{"formula": "amorphous Ge7Sb27Te66", "xc": "r²SCAN with HSE06's shift", "remark": "a learned potential made the glass", "refractive index at 1550 nm": 4.938}
{"formula": "amorphous Ag6Ge20Te74", "xc": "r²SCAN with HSE06's shift", "remark": "a learned potential made the glass", "refractive index at 1550 nm": 4.860}
{"formula": "amorphous Ga21Ge34Se45", "xc": "r²SCAN with HSE06's shift", "remark": "a learned potential made the glass", "refractive index at 1550 nm": 3.464}
{"formula": "amorphous Si20Te27S53", "xc": "r²SCAN with HSE06's shift", "remark": "a learned potential made the glass", "refractive index at 1550 nm": 2.525}
{"formula": "amorphous Si25Sb10As7Se58", "xc": "r²SCAN with HSE06's shift", "remark": "a learned potential made the glass", "refractive index at 1550 nm": 2.472}
{"formula": "amorphous As13P9Se78", "xc": "r²SCAN with HSE06's shift", "remark": "a learned potential made the glass", "refractive index at 1550 nm": 2.723}